compound, space group, functional, remark, average high-frequency dielectric constant, direction-averaged n(0)
ordered NbFeSb0.25As0.75, "P-43m, #215", DFT (PBEsol), doubtful, 23.34, 4.831